DFT results

Task: estimate the PET-OMAD-S (machine-learned potential) result for discandium carbide (space group Fd-3m, #227).
Answer: ΔE_f -0.50 eV per atom

Task: estimate the r2SCAN meta-GGA result for Hf3Ti2In3 (space group P6_3/mcm, #193).
Answer: ΔE_f -0.24 eV per atom

Task: estimate the optB88-vdW result for NaBaAgSnSe4 (space group I-4) (remark: doubtful: it includes the strain energy of another functional's geometry).
Answer: ΔE_f -0.96 eV per atom

Q: What does DFT (PBEsol) give for Cu2GaAlS4 (space group I-4, #82)?
A: The ΔE_f is -0.73 eV per atom.

Task: estimate the vdW-DF2 result for Ti2N2Se (space group P-3m1, #164).
Answer: ΔE_f -1.54 eV per atom

Q: What does AM05 give for B1 lead monotelluride?
A: The ΔE_f is -0.37 eV per atom.
As measured, PbTe (Fm-3m) has a formation enthalpy of -73.2 kJ/mol (B1, 298 K).

Q: What does r2SCAN meta-GGA give for Co2Pt2NiAl (space group C2/m, #12) (remark: doubtful: it includes the strain energy of another functional's geometry)?
A: The ΔE_f is -0.32 eV per atom.

Q: What does r2SCAN meta-GGA give for Sr2PtAu3Al4 (space group P-4m2, #115)?
A: The ΔE_f is -0.77 eV per atom.

Task: estimate the PET-MAD-S 1.6 (machine-learned potential) result for an atomically thin sheet of Pt3S2TeSe3.
Answer: ΔE_f -0.42 eV per atom

Task: estimate the DFT (PBEsol) result for ZrTaSiGe3 (space group Pmm2, #25) (superlattice, 1/1 stacking).
Answer: ΔE_f -0.38 eV per atom

Q: What does r²SCAN+U+rVV10 give for Rb2NaNiCl6 (space group P-3m1)?
A: The ΔE_f is -1.60 eV per atom.

Task: estimate the HSE06 hybrid DFT result for LaAu2GaSn (space group P4/nmm) (remark: doubtful: it includes the strain energy of another functional's geometry).
Answer: ΔE_f -0.73 eV per atom